Ru2Al3 (space group I4/mmm, No. 139), -1.5% uniaxial strain along [100] by r²SCAN-L → V/N 13 Å³/atom
La3PuO4Cl4 (space group Pmm2, No. 25) by r2SCAN → V/N 19 Å³/atom